Simulation summary

Q: What does r2SCAN give for MgNaAs (space group F4̄3m)?
A: The net moment is 0.00 μB/formula unit.

Task: estimate the r2SCAN result for CaIr2Si2 (space group I4/mmm).
Answer: magnetic moment 0.00 μB/formula unit

Task: estimate the optB88-vdW result for Sc2IrCo (space group Fm-3m).
Answer: net magnetic moment 0.25 μB per formula unit

Task: estimate the r2SCAN result for RuAlO₄ (space group I4₁md).
Answer: total magnetic moment 0.00 μB per formula unit

Task: estimate the r²SCANh result for In₄ZnMgGe₂N₈ (space group P4̄).
Answer: total spin moment per formula unit 0.00 μB

Q: What does PBEsol give for FeNb2S6 (space group C2/m) (remark: other calculations of this phase find no net moment)?
A: The total magnetic moment is 2.17 μB/formula unit.

Q: What does revTPSS give for ScYSi (space group I4/mmm) (remark: the magnetic order is undecided)?
A: The magnetic moment per formula unit is 0.4 μB.

Q: What does r2SCAN give for Sr2LaScO5 (space group P1)?
A: The net magnetic moment is 0.00 μB/formula unit.